AgBiSCl2 in Cmcm, Sr on Ag's site by HSE → ε(0/+) − E<sub>v</sub> 1.96 eV, E<sub>c</sub> − ε(0/+) 0.00 eV
InLaS<sub>3</sub> in Pnma, orthorhombic, N substituting for S, site 4c at 0.48 0.25 0.12 by HSE → ε(−/+) − E<sub>v</sub> 0.90 eV, E<sub>c</sub> − ε(−/+) 0.89 eV
CN<sub>2</sub>Zn in I-42d, tetragonal, Cr substituting for Zn by r2SCAN with HSE06 band edges → ε(2−/−) − E<sub>v</sub> 4.56 eV, E<sub>c</sub> − ε(2−/−) 0.34 eV
Cd<sub>2</sub>GeP<sub>4</sub> in Pnma, orthorhombic, S substituting for P, site 4c at 0.1 0.25 0.96 by DD-RSH-CAM → ε(0/+) − E<sub>v</sub> 1.24 eV, E<sub>c</sub> − ε(0/+) 0.02 eV
ordered Mg<sub>0.125</sub>Zn<sub>0.875</sub>O in Cm, monoclinic, N substituting for O, site 2a at 0.28 0 0.67 by HSE → ε(−/0) − E<sub>v</sub> 1.51 eV, E<sub>c</sub> − ε(−/0) 1.31 eV
double perovskite Cl<sub>6</sub>Cs<sub>2</sub>ErNa, H in an interstitial position by r2SCAN+rVV10 with HSE06 band edges (remark: 4f levels left out) → ε(−/+) − E<sub>v</sub> 3.76 eV, E<sub>c</sub> − ε(−/+) 2.95 eV
melt-quenched amorphous TiO<sub>2</sub>, C substituting for O, mean over sites by HSE (remark: this method failed its lab check; a learned potential made the glass) → ε(0/+) − E<sub>v</sub> 3.15 eV, E<sub>c</sub> − ε(0/+) 1.09 eV, ε(0/2+) − E<sub>v</sub> 3.28 eV, E<sub>c</sub> − ε(0/2+) 0.96 eV
Li4InAsO6 in C2, In on Li's site, site 2a at 0 0.67 0 by HSE (remark: further charges may be stable) → ε(+/2+) − E<sub>v</sub> 3.96 eV, E<sub>c</sub> − ε(+/2+) 0.93 eV
AgBHg<sub>2</sub>S<sub>4</sub> in Pmn2<sub>1</sub>, orthorhombic, antisite S on the Hg sublattice by r2SCAN with HSE06 band edges (remark: further charges may be stable) → ε(+/2+) − E<sub>v</sub> 0.25 eV, E<sub>c</sub> − ε(+/2+) 1.40 eV, ε(0/+) − E<sub>v</sub> 0.72 eV, E<sub>c</sub> − ε(0/+) 0.92 eV
NaO<sub>4</sub>PZn in P2<sub>1</sub>/c, monoclinic, native Na interstitial by r2SCAN with HSE06 band edges (remark: further charges may be stable) → ε(0/+) − E<sub>v</sub> 5.09 eV, E<sub>c</sub> − ε(0/+) 0.78 eV
In(SeO3)(OH) in P-1, Cl on O's site, site 2i at 0.35 0.88 0.31 by DD-RSH-CAM → ε(−/+) − E<sub>v</sub> 4.46 eV, E<sub>c</sub> − ε(−/+) 2.42 eV
melt-quenched amorphous La<sub>2</sub>O<sub>3</sub>, P substituting for La, mean over sites by HSE (remark: this method failed its lab check; a learned potential made the glass) → ε(0/2+) − E<sub>v</sub> 3.09 eV, E<sub>c</sub> − ε(0/2+) 1.63 eV